First-principles data

Crystal, Space group, Functional, Result
BaMo4O12Sr3, P4/nmm, r2SCAN+U, cell volume (40 atoms) 526.8 Å³
calcium monophosphide (CaP), P-62m, r2SCAN, cell volume (12 atoms) 289.1 Å³; volume per atom 24.10 Å³
BaCoN, P4/mmm, r2SCAN+rVV10, cell volume (3 atoms) 58.62 Å³
As4Mg, P41212, r2SCAN, cell volume 469.4 Å³; number of atoms in the cell 20
C2CrNb, Pmm2, r2SCAN+rVV10, cell volume (Z = 1) 39.55 Å³
Mn12P7Sm2, P-6, r2SCAN, cell volume (21 atoms) 303.4 Å³
LaIrSiO, P4/nmm, PBEsol, cell volume (Z = 2) 129.8 Å³; volume per atom 16.23 Å³
LaY5Al4, P4/mmm, r2SCAN, cell volume 259.2 Å³; number of atoms in the cell 10
Mg3O6Os, R-3, r2SCAN, cell volume (hexagonal axes) 648.0 Å³; number of atoms in the cell 60
AgCa3Pd2, P4/mmm, r2SCAN, cell volume 136.1 Å³; number of formula units Z 1
iridium (Ir), -, PBE, cell volume 57.68 Å³; number of atoms in the cell 4
C4H10N4Se2, P21/c, rVV10, cell volume (Z = 2) 418.5 Å³
cubic perovskite GeO3Ti, -, PBE, cell volume 58.36 Å³; number of formula units Z 1
titanium nitride (TiN), -, PBEsol, cell volume (8 atoms) 74.42 Å³
Nb3S2, I4/mmm, HSE06+D3(BJ), cell volume (10 atoms) 154.4 Å³
AlBiK, P4/nmm, r2SCAN, cell volume 208.2 Å³; number of atoms in the cell 6
AgIn3Ti12, P4/mmm, r2SCAN, cell volume (16 atoms) 293.6 Å³
Co3Mn, R-3m, MACE-MPA-0 (machine-learned potential), "cell volume (hexagonal axes, Z = 9) 402.2 Å³; volume per atom 11.17 Å³"
AlBBaO4, P3c1, r2SCAN, cell volume 355.6 Å³; number of formula units Z 4
Br4Cl2CsLiZr, C2, PBEsol, cell volume 625.8 Å³; number of formula units Z 2
NbO4Pu, C2/c, r2SCAN+U, cell volume (24 atoms) 318.0 Å³
Al4Ni3, Cm, MACE-MPA-0 (machine-learned potential), cell volume (Z = 2) 182.8 Å³; volume per atom 13.06 Å³
zuktamrurite (iron diphosphide), -, r2SCAN, cell volume 75.42 Å³; number of formula units Z 2
In3NPAs, P3m1, MACE-MPA-0 (machine-learned potential), cell volume (6 atoms) 141.7 Å³